First-principles data

PtAu2Zn4 (space group Cmmm) by r2SCAN meta-GGA => absorption cross section per particle volume (C_abs/V) for a small sphere immersed in water, 400 to 700 nm 25 μm²/μm³, absorption cross section per particle volume (C_abs/V) for a small sphere immersed in water, 700 to 1350 nm 2.7 μm²/μm³
Mg8CuZn4 (space group I4/m, #87) by r2SCAN meta-GGA => absorption cross section per particle volume (C_abs/V) for a small sphere immersed in water, 400 to 700 nm 5.9 μm²/μm³, absorption cross section per particle volume (C_abs/V) for a small sphere immersed in water, 700 to 1350 nm 1.1 μm²/μm³
CoZn (space group P4/nmm, #129) by r2SCAN meta-GGA => absorption cross section per particle volume (C_abs/V) for a small sphere immersed in water, 400 to 700 nm 16 μm²/μm³, absorption cross section per particle volume (C_abs/V) for a small sphere immersed in water, 700 to 1350 nm 4.6 μm²/μm³
UFeSi (space group Pnma, #62) by r2SCAN meta-GGA => absorption cross section per particle volume (C_abs/V) for a small sphere immersed in water, 400 to 700 nm 13 μm²/μm³, absorption cross section per particle volume (C_abs/V) for a small sphere immersed in water, 700 to 1350 nm 3.9 μm²/μm³
Ba2Rh5Sb4 (space group Fmmm, #69) by r2SCAN meta-GGA => absorption cross section per particle volume (C_abs/V) for a small sphere immersed in water, 400 to 700 nm 20 μm²/μm³, absorption cross section per particle volume (C_abs/V) for a small sphere immersed in water, 700 to 1350 nm 7.4 μm²/μm³
Rb2MgGaSb2 (space group Ibam, #72) by r²SCAN+rVV10 => absorption cross section per particle volume (C_abs/V) for a small sphere immersed in water, 400 to 700 nm 13 μm²/μm³, absorption cross section per particle volume (C_abs/V) for a small sphere immersed in water, 700 to 1350 nm 1.9 μm²/μm³
PdPt3 (space group Cmmm) by r2SCAN meta-GGA => absorption cross section per particle volume (C_abs/V) for a small sphere immersed in water, 400 to 700 nm 11 μm²/μm³, absorption cross section per particle volume (C_abs/V) for a small sphere immersed in water, 700 to 1350 nm 1.9 μm²/μm³
ScZrCuZn (space group F-43m, #216) by r2SCAN meta-GGA => absorption cross section per particle volume (C_abs/V) for a small sphere immersed in water, 400 to 700 nm 20 μm²/μm³, absorption cross section per particle volume (C_abs/V) for a small sphere immersed in water, 700 to 1350 nm 7.3 μm²/μm³
CuS2 (space group Pa-3) by r2SCAN meta-GGA => absorption cross section per particle volume (C_abs/V) for a small sphere immersed in water, 400 to 700 nm 11 μm²/μm³, absorption cross section per particle volume (C_abs/V) for a small sphere immersed in water, 700 to 1350 nm 26 μm²/μm³
Sr2Zn6Sn3 (space group P-62m, #189) by r2SCAN meta-GGA => absorption cross section per particle volume (C_abs/V) for a small sphere immersed in water, 400 to 700 nm 9.2 μm²/μm³, absorption cross section per particle volume (C_abs/V) for a small sphere immersed in water, 700 to 1350 nm 3.6 μm²/μm³
Sr2Au4In3Bi (space group P-4m2, #115) by r2SCAN meta-GGA => absorption cross section per particle volume (C_abs/V) for a small sphere immersed in water, 400 to 700 nm 25 μm²/μm³, absorption cross section per particle volume (C_abs/V) for a small sphere immersed in water, 700 to 1350 nm 4.7 μm²/μm³
BaRhGa6 (space group P4/mmm) by r2SCAN meta-GGA => absorption cross section per particle volume (C_abs/V) for a small sphere immersed in water, 400 to 700 nm 17 μm²/μm³, absorption cross section per particle volume (C_abs/V) for a small sphere immersed in water, 700 to 1350 nm 4.9 μm²/μm³
Mg2Ir3In (space group Cmmm, #65) by r2SCAN meta-GGA => absorption cross section per particle volume (C_abs/V) for a small sphere immersed in water, 400 to 700 nm 21 μm²/μm³, absorption cross section per particle volume (C_abs/V) for a small sphere immersed in water, 700 to 1350 nm 8.1 μm²/μm³
La4Ir2S (space group C2/m, #12) by r2SCAN meta-GGA => absorption cross section per particle volume (C_abs/V) for a small sphere immersed in water, 400 to 700 nm 12 μm²/μm³, absorption cross section per particle volume (C_abs/V) for a small sphere immersed in water, 700 to 1350 nm 9.7 μm²/μm³
Y3IrPdAl2Sn2 (space group Amm2, #38) by r2SCAN meta-GGA => absorption cross section per particle volume (C_abs/V) for a small sphere immersed in water, 400 to 700 nm 14 μm²/μm³, absorption cross section per particle volume (C_abs/V) for a small sphere immersed in water, 700 to 1350 nm 6.1 μm²/μm³
Hf6CuAl2 (space group P-62m, #189) by r2SCAN meta-GGA => absorption cross section per particle volume (C_abs/V) for a small sphere immersed in water, 400 to 700 nm 16 μm²/μm³, absorption cross section per particle volume (C_abs/V) for a small sphere immersed in water, 700 to 1350 nm 5.4 μm²/μm³
Pd2Cu9Au (space group P4/mmm, #123) by r2SCAN meta-GGA => absorption cross section per particle volume (C_abs/V) for a small sphere immersed in water, 400 to 700 nm 22 μm²/μm³, absorption cross section per particle volume (C_abs/V) for a small sphere immersed in water, 700 to 1350 nm 3.7 μm²/μm³
Zr2AsP (space group P6_3/mmc, #194) by r2SCAN meta-GGA => absorption cross section per particle volume (C_abs/V) for a small sphere immersed in water, 400 to 700 nm 15 μm²/μm³, absorption cross section per particle volume (C_abs/V) for a small sphere immersed in water, 700 to 1350 nm 5.8 μm²/μm³
Ca2CuRhN2 (space group Pmmm, #47) by r2SCAN meta-GGA => absorption cross section per particle volume (C_abs/V) for a small sphere immersed in water, 400 to 700 nm 23 μm²/μm³, absorption cross section per particle volume (C_abs/V) for a small sphere immersed in water, 700 to 1350 nm 6.0 μm²/μm³
Ca2RhGa3 (space group R-3m, #166) by r2SCAN meta-GGA => absorption cross section per particle volume (C_abs/V) for a small sphere immersed in water, 400 to 700 nm 23 μm²/μm³, absorption cross section per particle volume (C_abs/V) for a small sphere immersed in water, 700 to 1350 nm 5.1 μm²/μm³
FeIr (space group Pm-3m) by r2SCAN meta-GGA => absorption cross section per particle volume (C_abs/V) for a small sphere immersed in water, 400 to 700 nm 7.3 μm²/μm³, absorption cross section per particle volume (C_abs/V) for a small sphere immersed in water, 700 to 1350 nm 2.0 μm²/μm³
LaScAgAl (space group F-43m, #216) by r2SCAN meta-GGA => absorption cross section per particle volume (C_abs/V) for a small sphere immersed in water, 400 to 700 nm 16 μm²/μm³, absorption cross section per particle volume (C_abs/V) for a small sphere immersed in water, 700 to 1350 nm 6.4 μm²/μm³
LaAu3Ge (space group Cm, #8) by r2SCAN meta-GGA => absorption cross section per particle volume (C_abs/V) for a small sphere immersed in water, 400 to 700 nm 23 μm²/μm³, absorption cross section per particle volume (C_abs/V) for a small sphere immersed in water, 700 to 1350 nm 4.1 μm²/μm³
Ni2ZnGa (space group Fm-3m, #225) by r2SCAN meta-GGA => absorption cross section per particle volume (C_abs/V) for a small sphere immersed in water, 400 to 700 nm 27 μm²/μm³, absorption cross section per particle volume (C_abs/V) for a small sphere immersed in water, 700 to 1350 nm 7.1 μm²/μm³
CuSbTe3 (space group P2_1/m, #11) by r²SCAN+rVV10 => absorption cross section per particle volume (C_abs/V) for a small sphere immersed in water, 400 to 700 nm 14 μm²/μm³, absorption cross section per particle volume (C_abs/V) for a small sphere immersed in water, 700 to 1350 nm 4.8 μm²/μm³
TiNi6Ga (space group P4/mmm, #123) by r2SCAN meta-GGA => absorption cross section per particle volume (C_abs/V) for a small sphere immersed in water, 400 to 700 nm 12 μm²/μm³, absorption cross section per particle volume (C_abs/V) for a small sphere immersed in water, 700 to 1350 nm 2.5 μm²/μm³
La3ZrN4 (space group Cmmm, #65) by r2SCAN meta-GGA => absorption cross section per particle volume (C_abs/V) for a small sphere immersed in water, 400 to 700 nm 9.9 μm²/μm³, absorption cross section per particle volume (C_abs/V) for a small sphere immersed in water, 700 to 1350 nm 20 μm²/μm³
YMgRhIr (space group F-43m, #216) by r2SCAN meta-GGA => absorption cross section per particle volume (C_abs/V) for a small sphere immersed in water, 400 to 700 nm 25 μm²/μm³, absorption cross section per particle volume (C_abs/V) for a small sphere immersed in water, 700 to 1350 nm 5.0 μm²/μm³
CaZr2Ir2 (space group I4/mmm, #139) by r2SCAN meta-GGA => absorption cross section per particle volume (C_abs/V) for a small sphere immersed in water, 400 to 700 nm 15 μm²/μm³, absorption cross section per particle volume (C_abs/V) for a small sphere immersed in water, 700 to 1350 nm 7.6 μm²/μm³
La2TiPt4Si3 (space group P-4m2, #115) by r2SCAN meta-GGA => absorption cross section per particle volume (C_abs/V) for a small sphere immersed in water, 400 to 700 nm 15 μm²/μm³, absorption cross section per particle volume (C_abs/V) for a small sphere immersed in water, 700 to 1350 nm 7.9 μm²/μm³
ScPtP (space group P21/m) by r2SCAN meta-GGA => absorption cross section per particle volume (C_abs/V) for a small sphere immersed in water, 400 to 700 nm 9.8 μm²/μm³, absorption cross section per particle volume (C_abs/V) for a small sphere immersed in water, 700 to 1350 nm 3.7 μm²/μm³
SrCaTiNbO6 (space group F-43m, #216) by r²SCAN+U => absorption cross section per particle volume (C_abs/V) for a small sphere immersed in water, 400 to 700 nm 1.9 μm²/μm³, absorption cross section per particle volume (C_abs/V) for a small sphere immersed in water, 700 to 1350 nm 35 μm²/μm³